| compound | space group | functional | remark | result |
|---|---|---|---|---|
| BaGaSiH | P3m1 | DFT (PBE) | - | volume of the unit cell 83.84 Å³; number of formula units Z 1 |
| Cs2NaMnCl6 | No. 139 | r2SCAN+U | - | volume of the unit cell (20 atoms) 561.8 Å³ |
| CuPtF6 | No. 2 | r2SCAN+U | - | volume of the unit cell (8 atoms) 96.64 Å³ |
| shandite-type Co3In2S2 | - | DFT (r2SCAN) | - | volume of the unit cell (hexagonal axes) 333.5 Å³; number of formula units Z 3; volume per atom 15.88 Å³ |
| PbZrF6 | No. 67 | DFT (PBE) | - | volume of the unit cell 470.4 Å³; number of atoms in the cell 32 |
| ScTa3N6 | No. 12 | DFT (r2SCAN) | - | volume of the unit cell (20 atoms) 249.8 Å³ |
| Ba3Sb4Se9 | P21/c | r2SCAN+rVV10 | - | volume of the unit cell (Z = 4) 1957 Å³ |
| CoS | No. 216 | MACE-MPA-0 (machine-learned potential) | - | volume of the unit cell (Z = 4) 119.5 Å³; volume per atom 14.93 Å³ |
| Ca2Fe2Si2C | C2/m | DFT (r2SCAN) | - | volume of the unit cell 224.3 Å³; number of formula units Z 2 |
| cubic TiS2 | No. 227 | PBE+D3(BJ) | - | volume of the unit cell (Z = 16) 884.9 Å³ |
| SrCo2GeP | No. 107 | DFT (r2SCAN) | - | volume of the unit cell (Z = 2) 171.3 Å³ |
| CdNi2Ga | No. 123 | r2SCAN+rVV10 | - | volume of the unit cell (Z = 1) 52.56 Å³ |
| Zn8TeSe2S5 | I-4 | DFT (r2SCAN) | - | volume of the unit cell 682.9 Å³; number of formula units Z 2; volume per atom 21.34 Å³ |
| Co4AuSn5 | P4/mmm | DFT (PBEsol) | - | volume of the unit cell 162.7 Å³; number of atoms in the cell 10 |
| Ca2VWO6 | No. 14 | DFT (r2SCAN) | - | volume of the unit cell (Z = 2) 230.6 Å³; volume per atom 11.53 Å³ |
| Hf3ZrN4 | No. 15 | DFT (r2SCAN) | - | volume of the unit cell 372.2 Å³; number of formula units Z 4 |
| BaSrMg2Si2 | P4mm | hybrid DFT (HSE06) | - | volume of the unit cell 162.7 Å³; number of formula units Z 1 |
| B2PAs | No. 122 | DFT (r2SCAN) | - | volume of the unit cell 201.9 Å³; number of formula units Z 4; volume per atom 12.62 Å³ |
| Co5Ga6 | Immm | MACE-MPA-0 (machine-learned potential) | - | volume of the unit cell 280.2 Å³; number of atoms in the cell 22 |
| KSc3S5 | No. 12 | r2SCAN+rVV10 | - | volume of the unit cell (36 atoms) 809.6 Å³ |
| RuRh4Co5 | No. 123 | DFT (PBEsol) | doubtful: it relaxed to a cell whose proportions differ from the given one's by over 8% | volume of the unit cell (Z = 1) 123.2 Å³; volume per atom 12.32 Å³ |
| MnAl2B2 | No. 127 | SevenNet-0 (machine-learned potential) | - | volume of the unit cell 96.95 Å³; number of formula units Z 2 |
| Sn3Pb3S2Te4 | No. 6 | MACE-MPA-0 (machine-learned potential) | - | volume of the unit cell (Z = 1) 382.8 Å³; volume per atom 31.90 Å³ |
| Cs2GeBr6 | No. 225 | PET-OMAD-S+D3(BJ) (machine-learned potential) | - | volume of the unit cell 1099 Å³; number of atoms in the cell 36; volume per atom 30.51 Å³ |